Simulation summary

Calculations on Sn2GeSi (P-4m2) with PW91 yield a cell volume V of 116.5 Å³ and a number of formula units Z of 1.
Calculations on NaAu4F5 (I4/m) with r²SCAN+rVV10 yield a cell volume V (Z = 2) of 282.2 Å³ and a volume per atom of 14.11 Å³.
With DFT (r2SCAN), we obtain for VTe2 (R3m) a cell volume V (hexagonal axes) of 247.0 Å³ and a number of formula units Z of 3.
With DFT (r2SCAN), we obtain for Cu3Au-type Ir3Hf a cell volume V (4 atoms) of 61.26 Å³ and a volume per atom of 15.32 Å³.
With DFT (r2SCAN), we obtain for wurtzite LiCl a cell volume V (Z = 2) of 81.80 Å³.
With r²SCAN+rVV10, we obtain for SnRa3O (Pm-3m) a cell volume V (5 atoms) of 177.6 Å³ and a volume per atom of 35.52 Å³.
Calculations on ZnCu2SiO4 (C2/m) with PBE0 yield a cell volume V of 166.7 Å³ and a number of atoms in the cell of 16.
Calculations on AlHg2AgTe4 (I-42m) with r²SCAN+rVV10 yield a cell volume V of 518.6 Å³, a number of atoms in the cell of 16 and a volume per atom of 32.41 Å³.
Calculations on Ga3B2N5 (I-4m2) with DFT (r2SCAN) yield a cell volume V of 180.0 Å³ and a number of atoms in the cell of 20.
With SevenNet-0 (machine-learned potential), we obtain for Sn2Ge7CSi2 (P1) a cell volume V of 269.1 Å³, a number of atoms in the cell of 12 and a volume per atom of 22.43 Å³.
Calculations on CoFeTi2Si (P4/nmm) with DFT (r2SCAN) yield a cell volume V of 125.7 Å³, a number of formula units Z of 2 and a volume per atom of 12.57 Å³.
With DFT (PBEsol), we obtain for CeNF (R-3m) a cell volume V (hexagonal axes, Z = 6) of 254.1 Å³.
With DFT (PBE), we obtain for SnHfS4 (Cmmm) a cell volume V (12 atoms) of 281.2 Å³ and a volume per atom of 23.43 Å³.
Calculations on lacunar spinel V4GeS8 with DFT (PBE) yield a cell volume V of 914.5 Å³ and a number of atoms in the cell of 52.
Calculations on Cu5Sc (F-43m) with DFT-LDA yield a cell volume V (Z = 4) of 299.1 Å³ and a volume per atom of 12.46 Å³.
Calculations on LiAgPdH2 (Cmcm) with DFT (r2SCAN) yield a cell volume V of 215.2 Å³ and a number of atoms in the cell of 20.